formula & symmetry & theory & result \\
\hline
monoclinic InGa2TeSSe & No. 8 & rVV10 & polycrystalline shear modulus in the Voigt-Reuss-Hill approximation 13.00 GPa; E_VRH 33.24 GPa; frequency of the highest optical mode at Γ in the computed cell 298.3 1/cm; excess enthalpy over a mechanical mixture of Cm InGa2Te2Se and Cm InGa2S2Se 10.35 meV/atom; ν (Hill average) 0.279 \\
tetragonal VMn2Rh & No. 123 & DFT-r2SCAN & stiffness coefficient c11 266 GPa; stiffness coefficient c12 68.8 GPa; stiffness coefficient c13 104 GPa; stiffness coefficient c33 242 GPa; stiffness coefficient c44 109 GPa; stiffness coefficient c66 67.0 GPa \\